DFT results

| compound | symmetry | method | result |
|---|---|---|---|
| beta-Zn3(BO3)(PO4) | - | r2SCAN | volume of the unit cell (72 atoms) 801.4 Å³; volume per atom 11.13 Å³ |
| NaMgHgBi | No. 216 | r2SCAN | unit cell volume 397.3 Å³; number of formula units Z 4 |
| TaNb2VIr4Ge4 | No. 25 | r2SCAN | volume of the unit cell (12 atoms) 209.8 Å³ |
| Fe5CoPd4 | Pmmm | EAM (force field) | unit-cell volume 130.2 Å³; number of atoms in the cell 10 |